r²SCAN+U run on Na3ScCr2O6 in C2/m finished: calculated band gap E_g = 3.62 eV